Compound; System; Method; Electronic density of states near the Fermi level (within about 0.2 eV) [states/eV per atom]; Spin polarization near the Fermi level [%]; max. atomic spin moment ms [Bohr magnetons]
FeCoNi; (001) film, about 11 Å thick (on the ordered crystal's own axes), with Cu for the outermost Fe; DFT (PBEsol); 0.994; -65.50; 2.512